formula & space group & method & remark & result & experimental value \\
\hline
K₄Ru₂OCl₁₀ & I4/mmm & r2SCAN+rVV10 & without LO-TO splitting & maximum zone-center phonon frequency (no LO-TO splitting) 955 cm^-1 & - \\
Sn₃Se₂S & Immm & r2SCAN+rVV10 & - & tin 5s occupation number per atom 1.9; band center ε_5s − EF of occupied Sn states -6.38 eV; tin 5p occupation number per atom 1.7; selenium 4p occupation number per atom 4.5; band center ε_4p − EF of occupied Se states -3.74 eV; sulfur 3p occupation number per atom 4.6 & - \\
C₁₅H₁₇Cl₂NO₂ & P-1 & r2SCAN+rVV10 & - & volume 9.5 Å³ per atom & - \\
Sc2HfS4 & Cmmm & r²SCAN & - & CIELAB lightness 37; a* (CIELAB colour) 25; CIE b* -22; CIELAB chroma C* 33 & - \\
FeCo₄ & I4/m & r²SCAN & - & net magnetization 2.10 Bohr magnetons per atom & Fe0.2Co0.8 (alloy): saturation moment per atom 1.95 μB \\
In4Sb2S9 & P-3c1 & r²SCAN & - & average Bader volume of In 15.9 Å³; average Bader volume of Sb 20.4 Å³; average Bader volume of S 27.5 Å³ & - \\
LiTaO₃ & P4mm & r²SCAN & - & conduction-band effective mass 0.51 m_e & - \\
Ag2CuFeF7 & C2/c & r2SCAN+U & - & ratio of bulk to shear moduli (K/G) 3.21; longitudinal sound velocity 4.39 km s⁻¹; transverse acoustic velocity 2.06 km s⁻¹; mean sound speed 2.32 km s⁻¹; Debye temp. 291 K; κ_min 0.84 W/m-K & - \\
RbCdF₃ & R-3c & r2SCAN + spin-orbit coupling & - & VB spin splitting 0.00 meV; valence-band linear Rashba/Dresselhaus spin-splitting coefficient 0.00 eV Å; spin-orbit-induced spin splitting in the conduction band 0.00 meV; spin-splitting strength α in the conduction band 0.00 eV Å & - \\
ScTi2Co3 & P4/mmm & r²SCAN & - & d ln M/d ln V 1.81; bulk modulus (K) 141 GPa & - \\
MoAl₃ & C2/m & HSE06 + spin-orbit coupling & - & intrinsic σ/τ along the most conductive axis at 300 K 0.41 ×10¹⁸ per Ω m s; intrinsic σ/τ along the most conductive axis at 600 K 2.6 ×10¹⁸ per Ω m s; intrinsic σ/τ along the most conductive axis at 900 K 5.9 ×10¹⁸ per Ω m s; undoped conductivity-to-relaxation-time ratio in the second most conductive principal direction at 300 K 0.33 ×10¹⁸ per Ω m s; undoped conductivity-to-relaxation-time ratio in the second most conductive principal direction at 600 K 2.2 ×10¹⁸ per Ω m s; undoped conductivity-to-relaxation-time ratio in the second most conductive principal direction at 900 K 5.0 ×10¹⁸ per Ω m s & - \\
Bi₆MgO₇(PO₄)₂ & C2 & r²SCAN & - & E_form -1.86 eV/atom & - \\